Computed values

At the r2SCAN level, Cu1 Ga1 O3 S1 Sr2 (P4/nmm) (remark: without LO-TO splitting) shows a top optical phonon of 641 cm-1. At the r²SCAN+rVV10 level, Ba6 Se5 Te1 (C2/m) shows a rms displacement at 298 K (Ba, a) of 0.107 Å, a rms displacement at 298 K (Ba, b) of 0.107 Å, a rms displacement at 298 K (Ba, c) of 0.108 Å, a rms displacement at 298 K (Te, a) of 0.107 Å, a rms displacement at 298 K (Te, b) of 0.107 Å and a rms displacement at 298 K (Te, c) of 0.107 Å. According to r²SCAN with spin–orbit coupling, Tb1 Te2 Tl1 (R-3m) (remark: The undoped crystal's own electrons and holes change the coefficient by 10 μV/K or more up to 10¹⁸ per cm³ at 900 K, and the second set's often at heavier doping and lower temperature too. Those values hang on the gap, and on giving electrons and holes the same relaxation time. r2SCAN usually makes a gap too narrow. In the DFT code and without spin-orbit coupling, HSE06 gives these bands a gap of 0.94 eV) has a undoped Seebeck coefficient with scattering by density of states (600 K) of 512 μV/K and a undoped Seebeck coefficient with scattering by density of states (900 K) of 337 μV/K. According to r²SCAN+U, Cr2 Fe1 In1 O8 (C2/m) has a field gradient Vzz (Fe) of -6.63 ×10²¹ V/m², a field gradient's asymmetry (Fe) of 0.15, a field gradient Vzz (In) of 5.85 ×10²¹ V/m², a field gradient's asymmetry (In) of 0.09, a quadrupole coupling size (In) of 109 MHz and a highest NQR line (In) of 18.2 MHz. According to r²SCAN+rVV10, 2H-lead diiodide (P-3m1) (absolute temperature 300 K) has a lattice thermal conductivity of 0.83 W/(m K), an isotopically pure lattice thermal conductivity of 0.83 W/(m K), a lattice thermal conductivity in 100 nm grains of 0.67 W/(m K), a lattice thermal diffusivity of 0.86 mm²/s, an isochoric heat capacity of 0.97 MJ/(m³ K) and a heat capacity weighted anharmonic linewidth percent of frequency of 4.7. At the HSE06 level, AgPbF6 (P-1) shows a sizes of the largest moments within atomic spheres (Ag) of 0.65 μB. According to r2SCAN, Ag1 In6 Sr2 (C2/m) has a nearest neighbours (Ag–In) of 2.85 Å and a nearest neighbours (Sr–In) of 3.45 Å. At the r2SCAN level, Li2 S4 Sn1 Sr1 (I-42m) (remark: signs depend on the cell's orientation) shows a Pockels coefficient (r63) of 2.28 pm/V and a Pockels coefficient (r41) of 1.77 pm/V. According to Boltzmann equation in r²SCAN, Ruddlesden–Popper Sr3Ti2O7 (I4/mmm) has a share of the lattice thermal conductivity that is tunnelling between modes in r2SCAN at 300 K of 17.42 %, a ratio of the best direction's lattice thermal conductivity to the worst's at 300 K by the Boltzmann equation in r2SCAN of 1.95, a lattice thermal conductivity in its worst direction at 300 K by the Boltzmann equation in r2SCAN of 2.91 W/(m K), a mean width of the phonons, as a share of their frequency, in r2SCAN at 300 K of 4.2 % and a mean lattice thermal conductivity at 300 K by the Boltzmann equation in r2SCAN of 4.76 W/(m K). At the r2SCAN level, a (111)-oriented surface of L21 Ni2MnSb (outermost layer a half-occupied layer of Sb, subsurface Ni) shows a surface energy of 1.3 J/m2. At the r²SCAN+rVV10 level, ErSb(100) grown on LiH(100) shows a shortest distance across of 2.38 Å and an interface dipole of 1.28 eV. According to r²SCAN+rVV10, Nb1 S4 Tl3 (I-43m) has an energy of formation of -0.8 eV/atom. According to r2SCAN, Ga1 Ge4 Sr2 Zn3 (P-4m2) has a volume of 21 Å³/atom. According to r2SCAN, Bi1 O2 Y2 (I4/mmm) (absolute temperature 300 K) has a median speed (heat carriers along the worst direction) of 1.7 km/s and a median lifetime (heat carriers along the worst direction) of 22 ps. According to r2SCAN, Pr2MgNiO6 (P21/c) has a density of 6.80 g/cm³ and an energy above competing phases of -42 meV/atom. According to r2SCAN, FeCo7 (R-3m) has a volume of 11 Å³/atom. At the PBEsol level, I5 K1 Na4 (Immm) shows a transverse speed of sound in a polycrystal of 1.502 km/s and an elastic Debye temperature of 152.4 K. According to r²SCAN+rVV10, Ag2 Cl8 Na1 Os1 (P2/m) has an electrons per atom (filled shells, Ag 4d) of 9.8, a band centre from the Fermi level (filled shells, Ag 4d) of -2.54 eV, an electrons per atom (filled shells, Os 5d) of 6.0, a band centre from the Fermi level (filled shells, Os 5d) of -4.00 eV, an electrons per atom (filled shells, Cl 3p) of 5.4 and a band centre from the Fermi level (filled shells, Cl 3p) of -3.19 eV. At the r²SCAN+rVV10 level, Au4 Br3 Cl1 (Cmm2) shows an energy above hull of 12 meV/atom, a cohesive energy of 2.78 eV/atom, a density of 8.33 g/cm³ and a formation energy with spin-orbit coupling of -0.127 eV/atom. According to r²SCAN with spin–orbit coupling, Bi3In3S8 (R-3m) (remark: The undoped crystal's own electrons and holes change the coefficient by 10 μV/K or more up to 10²¹ per cm³ at 300 K, up to 10²¹ at 600 K and up to 10²¹ at 900 K, and the second set's often at heavier doping and lower temperature too. Those values, of which some even have their sign reversed, hang on the overlap, and on giving electrons and holes the same relaxation time. r2SCAN can close a real gap. HSE06 gives these bands no gap) has a undoped carriers of each sign (300 K) of 2.2e+21 per cm³, a undoped carriers of each sign (600 K) of 2.2e+21 per cm³ and a undoped carriers of each sign (900 K) of 2.3e+21 per cm³. According to r²SCAN+rVV10, a neutral tellurium vacancy defect in Se1 Te1 (P1) (1a site (0, 0, 0), Te-rich conditions) has a defect formation energy of 1.2 eV. According to r2SCAN, Ga1 P1 S1 Zn1 (R3m) has a bulk modulus of 82 GPa. At the r2SCAN level, B5 Cu1 O10 Tm1 (Ibam) shows an effective density of valence states at 300 K of 2.5e+20 per cm³, a distance to the next valence band of its spin of 0.03 eV and a distance to the valence top of the other spin of 0.22 eV. At the r²SCAN+rVV10 level, Br6 S1 Sr4 (P42/nmc) shows a quadrupole coupling size (S) of 1.13 MHz and a highest NQR line (S) of 0.567 MHz.